DFT results

r2SCAN+U predicts that CdNiCl5 [C2/c] has an electrons per atom (filled shells, Cd 4d) of 10, a band centre from the valence band top (filled shells, Cd 4d) of -6.81 eV, an electrons per atom (filled shells, Ni 3d) of 8.2, a band centre from the valence band top (filled shells, Ni 3d) of -3.48 eV, an electrons per atom (filled shells, Cl 3p) of 5.5 and a band centre from the valence band top (filled shells, Cl 3p) of -1.72 eV.

r2SCAN+rVV10 gives ZnGaAlTe4 [No. 82] an electrons per atom (filled shells, Te 5s) of 1.7, a band centre from the valence band top (filled shells, Te 5s) of -10.90 eV, an electrons per atom (filled shells, Te 5p) of 4.5 and a band centre from the valence band top (filled shells, Te 5p) of -2.32 eV.

r²SCAN gives Ba3Co4Si16 [No. 139] an electrons per atom (filled shells, Ba 5p) of 5.9, a band centre from the Fermi level (filled shells, Ba 5p) of -13.05 eV, an electrons per atom (filled shells, Co 3d) of 8.1, a band centre from the Fermi level (filled shells, Co 3d) of -1.99 eV, an electrons per atom (filled shells, Si 3p) of 2.8 and a band centre from the Fermi level (filled shells, Si 3p) of -3.80 eV.

r²SCAN gives Ga4Al3 [No. 12] an electrons per atom (filled shells, Ga 4s) of 1.2, a band centre from the Fermi level (filled shells, Ga 4s) of -5.54 eV, an electrons per atom (filled shells, Ga 4p) of 1.9, a band centre from the Fermi level (filled shells, Ga 4p) of -4.17 eV, an electrons per atom (filled shells, Al 3p) of 1.9 and a band centre from the Fermi level (filled shells, Al 3p) of -4.46 eV.

r2SCAN+rVV10 predicts that CaLa5Sb6 [No. 12] has an electrons per atom (filled shells, La 5d) of 2.0, an electrons per atom (filled shells, La 4f) of 0.1, a band centre from the Fermi level (filled shells, La 4f) of -0.71 eV, an electrons per atom (filled shells, Sb 5s) of 1.6, a band centre from the Fermi level (filled shells, Sb 5s) of -8.02 eV and an electrons per atom (filled shells, Sb 5p) of 4.0.

r²SCAN gives LaAu3Ge [Cm] an electrons per atom (filled shells, Ge 4s) of 1.5, a band centre from the Fermi level (filled shells, Ge 4s) of -9.13 eV, an electrons per atom (filled shells, Ge 4p) of 3.2 and a band centre from the Fermi level (filled shells, Ge 4p) of -3.55 eV.

r2SCAN+U predicts that FeZrF6 [No. 71] has an electrons per atom (filled shells, Fe 3d) of 6.1, a band centre from the valence band top (filled shells, Fe 3d) of -3.35 eV, an electrons per atom (filled shells, Zr 4d) of 1.5, a band centre from the valence band top (filled shells, Zr 4d) of -6.40 eV, an electrons per atom (filled shells, F 2p) of 5.6 and a band centre from the valence band top (filled shells, F 2p) of -5.44 eV.

r²SCAN predicts that Ta2V3C4 [C2/m] has an electrons per atom (filled shells, Ta 5d) of 3.9, a band centre from the Fermi level (filled shells, Ta 5d) of -3.98 eV, an electrons per atom (filled shells, V 3d) of 3.8, a band centre from the Fermi level (filled shells, V 3d) of -3.48 eV, an electrons per atom (filled shells, C 2p) of 3.3 and a band centre from the Fermi level (filled shells, C 2p) of -4.86 eV.

r²SCAN predicts that Ba4GaO [P21/m] has an electrons per atom (filled shells, Ba 5p) of 5.9, a band centre from the Fermi level (filled shells, Ba 5p) of -14.24 eV, an electrons per atom (filled shells, Ga 4s) of 1.7, a band centre from the Fermi level (filled shells, Ga 4s) of -5.30 eV, an electrons per atom (filled shells, Ga 4p) of 3.3 and a band centre from the Fermi level (filled shells, Ga 4p) of -0.58 eV.

r2SCAN+U predicts that TiTa3(PO4)6 [No. 1] has an electrons per atom (filled shells, Ti 3d) of 2.0, a band centre from the valence band top (filled shells, Ti 3d) of -3.57 eV, an electrons per atom (filled shells, Ta 5d) of 2.2, a band centre from the valence band top (filled shells, Ta 5d) of -7.50 eV, an electrons per atom (filled shells, P 3p) of 1.0 and a band centre from the valence band top (filled shells, P 3p) of -8.23 eV.

r2SCAN+rVV10 gives CdZnTe2 [Cm] an electrons per atom (filled shells, Te 5p) of 5.1 and a band centre from the valence band top (filled shells, Te 5p) of -2.27 eV.

r²SCAN predicts that BaZn2In9 [No. 191] has an electrons per atom (filled shells, Ba 5p) of 6.0, a band centre from the Fermi level (filled shells, Ba 5p) of -14.71 eV, an electrons per atom (filled shells, Zn 3d) of 9.9, a band centre from the Fermi level (filled shells, Zn 3d) of -8.01 eV, an electrons per atom (filled shells, In 5s) of 1.3 and a band centre from the Fermi level (filled shells, In 5s) of -4.95 eV.

r²SCAN predicts that Mg2CuIn [No. 38] has an electrons per atom (filled shells, Cu 3d) of 9.8, a band centre from the Fermi level (filled shells, Cu 3d) of -3.08 eV, an electrons per atom (filled shells, In 5s) of 1.5, a band centre from the Fermi level (filled shells, In 5s) of -5.93 eV, an electrons per atom (filled shells, In 5p) of 3.3 and a band centre from the Fermi level (filled shells, In 5p) of -2.97 eV.

r²SCAN predicts that Na3Sm2YS6 [C2/m] has an electrons per atom (filled shells, Sm 5d) of 1.8, an electrons per atom (filled shells, Y 4d) of 1.7, an electrons per atom (filled shells, S 3p) of 4.9 and a band centre from the valence band top (filled shells, S 3p) of -1.42 eV.

r²SCAN predicts that ZnMnCr4S8 [No. 216] has an electrons per atom (filled shells, S 3p) of 4.8 and a band centre from the valence band top (filled shells, S 3p) of -3.16 eV.

r2SCAN+rVV10 predicts that C20H25NO4 [No. 1] has an electrons per atom (filled shells, C 2p) of 2.8, a band centre from the valence band top (filled shells, C 2p) of -4.66 eV, an electrons per atom (filled shells, H 1s) of 0.7, a band centre from the valence band top (filled shells, H 1s) of -4.79 eV, an electrons per atom (filled shells, O 2p) of 4.5 and a band centre from the valence band top (filled shells, O 2p) of -3.81 eV.

r2SCAN+U gives Ag3Cr(PO4)2 [No. 12] an electrons per atom (filled shells, Ag 4d) of 9.9, a band centre from the valence band top (filled shells, Ag 4d) of -1.86 eV, an electrons per atom (filled shells, Cr 3d) of 4.0, a band centre from the valence band top (filled shells, Cr 3d) of -2.48 eV, an electrons per atom (filled shells, P 3p) of 1.1 and a band centre from the valence band top (filled shells, P 3p) of -6.13 eV.

r²SCAN predicts that Mg3MnS4 [No. 13] has an electrons per atom (filled shells, Mn 3d) of 5.3, a band centre from the valence band top (filled shells, Mn 3d) of -2.53 eV, an electrons per atom (filled shells, S 3p) of 5.4 and a band centre from the valence band top (filled shells, S 3p) of -2.79 eV.

r²SCAN predicts that Pd5Au4In [P4/mmm] has an electrons per atom (filled shells, Pd 4d) of 9.4, a band centre from the Fermi level (filled shells, Pd 4d) of -2.35 eV, an electrons per atom (filled shells, Au 5d) of 9.7, a band centre from the Fermi level (filled shells, Au 5d) of -3.80 eV, an electrons per atom (filled shells, In 5s) of 1.0 and a band centre from the Fermi level (filled shells, In 5s) of -6.72 eV.

r²SCAN gives Rb2KHgF5 [No. 71] an electrons per atom (filled shells, F 2p) of 5.8 and a band centre from the valence band top (filled shells, F 2p) of -2.28 eV.

r²SCAN predicts that Zr3PtN [Cmcm] has an electrons per atom (filled shells, Zr 4d) of 2.8, a band centre from the Fermi level (filled shells, Zr 4d) of -2.47 eV, an electrons per atom (filled shells, Pt 5d) of 8.8, a band centre from the Fermi level (filled shells, Pt 5d) of -4.06 eV, an electrons per atom (filled shells, N 2p) of 4.1 and a band centre from the Fermi level (filled shells, N 2p) of -4.78 eV.

r²SCAN predicts that PaNbO5 [No. 17] has an electrons per atom (filled shells, Pa 6d) of 1.5, a band centre from the valence band top (filled shells, Pa 6d) of -3.30 eV, an electrons per atom (filled shells, Pa 5f) of 1.4, a band centre from the valence band top (filled shells, Pa 5f) of -2.02 eV, an electrons per atom (filled shells, Nb 4d) of 2.5 and a band centre from the valence band top (filled shells, Nb 4d) of -3.40 eV.

r²SCAN gives LaRh2Ge [Cmcm] an electrons per atom (filled shells, La 5d) of 2.0, a band centre from the Fermi level (filled shells, La 5d) of -2.50 eV, an electrons per atom (filled shells, La 4f) of 0.2, a band centre from the Fermi level (filled shells, La 4f) of -1.81 eV, an electrons per atom (filled shells, Rh 4d) of 8.4 and a band centre from the Fermi level (filled shells, Rh 4d) of -2.47 eV.

r2SCAN+rVV10 predicts that LaYBiTe [No. 160] has an electrons per atom (filled shells, La 5d) of 2.1, an electrons per atom (filled shells, La 4f) of 0.2, a band centre from the Fermi level (filled shells, La 4f) of -1.95 eV, an electrons per atom (filled shells, Y 4d) of 2.0, an electrons per atom (filled shells, Bi 6s) of 1.6 and a band centre from the Fermi level (filled shells, Bi 6s) of -11.20 eV.

r²SCAN predicts that LaCrO4Cl [No. 12] has an electrons per atom (filled shells, La 5d) of 1.1, a band centre from the valence band top (filled shells, La 5d) of -2.96 eV, an electrons per atom (filled shells, La 4f) of 0.2, a band centre from the valence band top (filled shells, La 4f) of -2.01 eV, an electrons per atom (filled shells, Cr 3d) of 3.8 and a band centre from the valence band top (filled shells, Cr 3d) of -4.44 eV.

r²SCAN predicts that Ba2Pd4GaSn3 [No. 115] has an electrons per atom (filled shells, Ba 5p) of 6.0, a band centre from the Fermi level (filled shells, Ba 5p) of -13.44 eV, an electrons per atom (filled shells, Pd 4d) of 9.4, a band centre from the Fermi level (filled shells, Pd 4d) of -3.13 eV, an electrons per atom (filled shells, Ga 4s) of 1.4 and a band centre from the Fermi level (filled shells, Ga 4s) of -5.91 eV.

r²SCAN gives CaIrIn2Ga2 [No. 51] an electrons per atom (filled shells, Ir 5d) of 8.1, a band centre from the Fermi level (filled shells, Ir 5d) of -3.03 eV, an electrons per atom (filled shells, In 5s) of 1.1, a band centre from the Fermi level (filled shells, In 5s) of -5.74 eV, an electrons per atom (filled shells, In 5p) of 2.3 and a band centre from the Fermi level (filled shells, In 5p) of -2.90 eV.

r²SCAN gives Sr3In3Sn2 [No. 63] an electrons per atom (filled shells, Sn 5p) of 3.2 and a band centre from the Fermi level (filled shells, Sn 5p) of -2.71 eV.

r²SCAN gives Hf6CrTe2 [No. 189] an electrons per atom (filled shells, Hf 5d) of 3.2, a band centre from the Fermi level (filled shells, Hf 5d) of -2.15 eV, an electrons per atom (filled shells, Cr 3d) of 5.1, a band centre from the Fermi level (filled shells, Cr 3d) of -2.00 eV, an electrons per atom (filled shells, Te 5s) of 1.5 and a band centre from the Fermi level (filled shells, Te 5s) of -13.57 eV.

r2SCAN+rVV10 gives Tl3Sr2UTe6 [No. 12] an electrons per atom (filled shells, Tl 6s) of 1.9, a band centre from the valence band top (filled shells, Tl 6s) of -4.45 eV, an electrons per atom (filled shells, Tl 6p) of 1.1, an electrons per atom (filled shells, U 6d) of 2.7, an electrons per atom (filled shells, U 5f) of 2.9 and a band centre from the valence band top (filled shells, U 5f) of -0.71 eV.

r2SCAN+rVV10 predicts that ScPaS4 [No. 12] has an electrons per atom (filled shells, Sc 3d) of 1.6, an electrons per atom (filled shells, Pa 6d) of 2.7, an electrons per atom (filled shells, Pa 5f) of 1.7, a band centre from the valence band top (filled shells, Pa 5f) of -1.42 eV, an electrons per atom (filled shells, S 3p) of 4.5 and a band centre from the valence band top (filled shells, S 3p) of -2.03 eV.

r2SCAN+U gives ordered NpOBr0.5Cl0.5 [No. 99] an electrons per atom (filled shells, Br 4p) of 5.3, a band centre from the valence band top (filled shells, Br 4p) of -4.37 eV, an electrons per atom (filled shells, Cl 3p) of 5.4 and a band centre from the valence band top (filled shells, Cl 3p) of -4.69 eV.